Calculated properties

We ran r2SCAN+U on MgNb4VO12 [P1, no. 1] and found that its electron density of states mass is 3.4 m_e, its effective density of conduction states at 300 K is 1.6e+20 per cm³, its distance to the next conduction band of its spin is 0.01 eV, its hole density of states mass is 23 m_e, its effective density of valence states at 300 K is 2.8e+21 per cm³ and its distance to the next valence band of its spin is 0.01 eV.
We ran r2SCAN meta-GGA on Sc4AsTeSe2 [P2/m, no. 10] and found that its electrons per atom (filled shells, Sc 3d) is 1.9, its band centre from the Fermi level (filled shells, Sc 3d) is -3.08 eV, its electrons per atom (filled shells, As 4s) is 1.6, its band centre from the Fermi level (filled shells, As 4s) is -11.69 eV, its electrons per atom (filled shells, As 4p) is 4.1 and its band centre from the Fermi level (filled shells, As 4p) is -3.53 eV.
When Tb3Mn2Co7 [R-3m] is calculated with r2SCAN, with independent particles, the film's extinction coefficient k at 365 nm is 2.79 and the film's refractive index n at 365 nm is 2.27.
We ran vdW-DF3-opt2 on CrF6 [R-3] (at 4 GPa) and found that its lowest optical phonon at the zone centre (negative if imaginary) is 131.9 cm⁻¹.